Computed values

1. HgBeSe2 (Pna21), interstitial selenium (Se_{i}): DFT-HSE06 (remark: further charges may be stable) transition level (2+/0) above E_v 0.52 eV, transition level (2+/0) below E_c 1.39 eV
2. α-PbO2-type GeO2 (Pbcn), Al on Ge's site: DFT-HSE06 (remark: further charges may be stable) acceptor level (0/-) above E_v 0.81 eV, acceptor level (0/-) below E_c 3.16 eV
3. m-hafnium dioxide, substitutional yttrium impurity at the hafnium site next to the fluorine interstitial (Y_{Hf}–F_{i}): PBE0 (remark: Y_Hf–F_i(0) can rearrange into a lower defect; the host may rearrange around Y_Hf–F_i(0); the host may rearrange around Y_Hf–F_i(-1); Y_Hf–F_i can rearrange into a lower defect) acceptor level (0/-) above E_v 1.15 eV
4. Ca3In2As4 (Pnnm), Li on Ca's site, site 2a at 0 0 0: DD-RSH-CAM acceptor level (0/-) above E_v 0.01 eV, acceptor level (0/-) below E_c 0.94 eV
5. Sr3Ga3SbSi2O14 (P321), substitutional magnesium impurity at the gallium site (Mg_{Ga}): DFT-HSE06 acceptor level (0/-) above E_v 1.10 eV, acceptor level (0/-) below E_c 4.41 eV
6. B-Ta2O5 (C2/c), interstitial F: DFT-HSE06 double donor level (2+/+) above E_v 1.91 eV, double donor level (2+/+) below E_c 2.79 eV, transition level (+/-) above E_v 1.99 eV, transition level (+/-) below E_c 2.72 eV
7. alpha-quartz silicon dioxide, substitutional sulfur impurity at the oxygen site next to a substitutional zirconium impurity at the silicon site (S_{O}–Zr_{Si}): PBE0 (remark: the host may rearrange around S_O–Zr_Si(+2)) double donor level (2+/+) above E_v 1.84 eV
8. delafossite CuScO2 (R-3m), interstitial O: r2SCAN with HSE06 band edges donor level (+/0) above E_v 0.65 eV, donor level (+/0) below E_c 2.94 eV, acceptor level (0/-) above E_v 1.75 eV, acceptor level (0/-) below E_c 1.84 eV, double acceptor level (-/2-) above E_v 2.30 eV, double acceptor level (-/2-) below E_c 1.30 eV
9. PbAs2O6 (P-31m), substitutional chlorine impurity at the oxygen site (Cl_{O}): DFT-HSE06 (remark: further charges may be stable) transition level (+/-) above E_v 2.76 eV, transition level (+/-) below E_c 1.10 eV
10. takedaite (tricalcium diborate), substitutional fluorine impurity at the oxygen site (F_{O}): r2SCAN with HSE06 band edges (remark: further charges may be stable) transition level (+/-) above E_v 4.48 eV, transition level (+/-) below E_c 2.27 eV
11. SrGa2Ge2O8 (P21/c), Ge vacancy, site 4e at 0.44 0.7 0.06: DFT-HSE06 (remark: further charges may be stable) triple donor level (3+/2+) above E_v 0.64 eV, triple donor level (3+/2+) below E_c 4.51 eV, double donor level (2+/+) above E_v 1.39 eV, double donor level (2+/+) below E_c 3.76 eV, donor level (+/0) above E_v 1.83 eV, donor level (+/0) below E_c 3.31 eV
12. Ba2SrWO6 (R-3), Li on Sr's site: r2SCAN with HSE06 band edges transition level (+/-) above E_v 1.20 eV, transition level (+/-) below E_c 3.24 eV
13. Mg2Si2AsP3 (C2), missing arsenic atom (v_{As}): DD-RSH-CAM triple donor level (3+/2+) above E_v 0.43 eV, triple donor level (3+/2+) below E_c 1.66 eV, double donor level (2+/+) above E_v 0.53 eV, double donor level (2+/+) below E_c 1.56 eV, donor level (+/0) above E_v 1.00 eV, donor level (+/0) below E_c 1.09 eV
14. α-BaHf(PO4)2, hydrogen interstitial (H_{i}): DFT-HSE06 (remark: further charges may be stable) transition level (+/-) above E_v 4.58 eV, transition level (+/-) below E_c 2.25 eV
15. diamond cubic Si (Fd-3m), Sb on Si's site next to Se on Si's site: DFT-r2SCAN double donor level (2+/+) above E_v -0.14 eV, donor level (+/0) above E_v 0.68 eV
16. rutile (titania), substitutional gallium impurity at the titanium site next to a substitutional gallium impurity at the titanium site (Ga_{Ti}–Ga_{Ti}): DFT-r2SCAN (remark: sensitive to the host's soft mode; Ga_Ti–Ga_Ti can rearrange into a lower defect) transition level (0/2-) above E_v -0.44 eV
17. CdBe2Se3 (Fdd2), interstitial beryllium (Be_{i}): r2SCAN with HSE06 band edges double acceptor level (-/2-) above E_v 2.71 eV, double acceptor level (-/2-) below E_c 0.64 eV
18. orthorhombic dicalcium silicide, missing silicon atom (v_{Si}): r2SCAN with HSE06 band edges (remark: further charges may be stable) double donor level (2+/+) above E_v 0.41 eV, double donor level (2+/+) below E_c 0.30 eV, donor level (+/0) above E_v 0.71 eV, donor level (+/0) below E_c 0.00 eV
19. baddeleyite-type niobium(V) oxynitride (P21/c), interstitial nitrogen (N_{i}): DFT-HSE06 (remark: further charges may be stable) transition level (3+/+) above E_v 0.78 eV, transition level (3+/+) below E_c 1.99 eV, transition level (+/-) above E_v 1.71 eV, transition level (+/-) below E_c 1.05 eV
20. SrMg2As2 (P-3m1), substitutional lanthanum impurity at the strontium site (La_{Sr}): r2SCAN+rVV10 with HSE06 band edges (remark: further charges may be stable) donor level (+/0) above E_v 1.92 eV, donor level (+/0) below E_c 0.03 eV
21. half-Heusler NbRuSb (F-43m), Ru vacancy: DFT-HSE06 double donor level (2+/+) above E_v 1.00 eV, double donor level (2+/+) below E_c 0.01 eV, donor level (+/0) above E_v 1.02 eV, donor level (+/0) below E_c 0.00 eV
22. CuSCN (P63mc), Si on N's site: r2SCAN with HSE06 band edges donor level (+/0) above E_v 0.47 eV, donor level (+/0) below E_c 2.73 eV, acceptor level (0/-) above E_v 1.50 eV, acceptor level (0/-) below E_c 1.69 eV
23. RbZn4(BO3)3 (P2/c), substitutional nitrogen impurity at the oxygen site (N_{O}), at (x, y, z) = (0.27, 0.3, 0.04), Wyckoff 4g: DFT-HSE06 donor level (+/0) above E_v 0.25 eV, donor level (+/0) below E_c 4.52 eV, acceptor level (0/-) above E_v 2.20 eV, acceptor level (0/-) below E_c 2.56 eV
24. Ba2Al2O5 (Imma), substitutional chromium impurity at the aluminum site (Cr_{Al}), 4e site (0, 0.25, 0.07): r2SCAN with HSE06 band edges (remark: The perfect crystal gains by a distortion that a defect or a carrier set off in another calculation, so it is probably unstable at 0 K, and these numbers are for the undistorted form) acceptor level (0/-) above E_v 2.99 eV, acceptor level (0/-) below E_c 1.17 eV, double acceptor level (-/2-) above E_v 3.42 eV, double acceptor level (-/2-) below E_c 0.74 eV
25. iron trigallide (P42/mnm), substitutional tin impurity at the gallium site (Sn_{Ga}), Wyckoff position 8j (0.34, 0.34, 0.26): r2SCAN with HSE06 band edges donor level (+/0) above E_v 0.66 eV, donor level (+/0) below E_c 0.31 eV
26. Zn3BeSe4 (I-42m), substitutional fluorine impurity at the selenium site (F_{Se}): DFT-HSE06 transition level (+/-) above E_v 2.05 eV, transition level (+/-) below E_c 0.93 eV
27. sulvanite-type copper vanadium telluride, missing vanadium atom (Va_{V}): r2SCAN+rVV10 with HSE06 band edges (remark: further charges may be stable) donor level (+/0) above E_v 0.22 eV, donor level (+/0) below E_c 0.88 eV, acceptor level (0/-) above E_v 0.53 eV, acceptor level (0/-) below E_c 0.56 eV, double acceptor level (-/2-) above E_v 0.80 eV, double acceptor level (-/2-) below E_c 0.30 eV
28. In2O3 (Pbcn), interstitial O: DFT-HSE06 transition level (2+/0) above E_v 0.83 eV, transition level (2+/0) below E_c 1.64 eV
29. SnGeO4 (I41md), interstitial germanium (Ge_{i}): r2SCAN with HSE06 band edges (remark: further charges may be stable) transition level (4+/2+) above E_v 1.99 eV, transition level (4+/2+) below E_c 1.07 eV, double donor level (2+/+) above E_v 3.00 eV, double donor level (2+/+) below E_c 0.06 eV, donor level (+/0) above E_v 3.04 eV, donor level (+/0) below E_c 0.01 eV
30. Mg2SnS4 (Pnma), Sb on Sn's site: DFT-HSE06 donor level (+/0) above E_v 2.04 eV, donor level (+/0) below E_c 1.20 eV, acceptor level (0/-) above E_v 2.23 eV, acceptor level (0/-) below E_c 1.01 eV
31. Cu3P4S3Br3 (Pnma), missing phosphorus atom (v_{P}), Wyckoff position 4c at (0.35, 0.25, 0.56): DD-RSH-CAM (remark: further charges may be stable) acceptor level (0/-) above E_v 1.73 eV, acceptor level (0/-) below E_c 1.94 eV
32. Zr2Pt2GaBi (I-42d), Ga vacancy: r2SCAN with HSE06 band edges (remark: further charges may be stable) acceptor level (0/-) above E_v 0.72 eV, acceptor level (0/-) below E_c 0.53 eV, double acceptor level (-/2-) above E_v 0.81 eV, double acceptor level (-/2-) below E_c 0.44 eV, triple acceptor level (2-/3-) above E_v 0.96 eV, triple acceptor level (2-/3-) below E_c 0.28 eV